Calculated properties

We ran DFT (r2SCAN) on AcH6LiOs (space group P-6m2) and found that its states at Fermi level with spin-orbit coupling is 0.04 per eV per atom.
We ran r2SCAN+U on Ba2CoCu2O7Y (space group Pmmm) and found that its electrons per atom (filled shells, Co 3d) is 7.1, its band centre from the valence band top (filled shells, Co 3d) is -3.76 eV, its electrons per atom (filled shells, O 2p) is 5.2 and its band centre from the valence band top (filled shells, O 2p) is -2.54 eV.
We ran DFT (PBEsol) on BHg2LiSe4 (space group I-4) (biaxially strained by -3% in the (001) plane) and found that its computed smallest direct gap is 0.943 eV.
When C16H13BBrNO2 (space group P21) is calculated with r2SCAN+rVV10, the nearest neighbours (C–H) is 1.08 Å, the nearest neighbours (C–C) is 1.33 Å, the nearest neighbours (C–N) is 1.34 Å, the nearest neighbours (B–O) is 1.37 Å and the nearest neighbours (C–Br) is 1.90 Å.
When Co4Pd (space group I4/m) (double counting: fixed, bands: pbesol, kelvin: 600) is calculated with PBEsol+DMFT at 600 K with a fixed double counting, paramagnetic, the paramagnet's gap by DMFT is 0.0 eV, the mass enhancement by DMFT is 2.54, the electronic heat capacity coefficient γ by DMFT, per formula unit is 85.4 mJ/(mol K²), the paramagnet's largest lasting local moment along one axis by DMFT is 0.99 μB and the largest instantaneous local moment along one axis by DMFT is 1.69 μB.
When AsFeP (space group Pmn21) is calculated with DFT (r2SCAN), the strongest Raman line is 307 cm-1, the strongest Raman line percent of area is 37, the strongest Raman line efficiency is 4000 ×10⁻⁹ per cm per sr, the total Raman efficiency is 11000 ×10⁻⁹ per cm per sr and the mean electronic permittivity is 20.31.
When the (100) surface plane of CdHgSSe (space group Pmn21) (4.2 Å slab) is calculated with DFT (PBEsol), the surface ionization energy is 5.8 eV.
When Fe2Pd5Pt4 (space group P2/m) is calculated with DFT (r2SCAN), the volume is 15 Å³ per atom.